Simulation summary

compound & symmetry & theory & result \\
\hline
HfGe$_{4}$O$_{10}$ & C2/m, no. 12 & r²SCAN & cell volume V 318.0 Å³; number of atoms in the cell 30; volume per atom 10.60 Å³ \\
stannite-type Cu$_{2}$HgSiTe$_{4}$ & - & r²SCAN & cell volume V (16 atoms) 448.3 Å³; volume per atom 28.02 Å³ \\
hexagonal diamond Si & P63/mmc & GGA-PBEsol & cell volume V 80.13 Å³; number of atoms in the cell 4 \\
Mg$_{6}$V$_{2}$O$_{9}$ & P-31m, no. 162 & r2SCAN+U & cell volume V 165.1 Å³; number of formula units Z 1 \\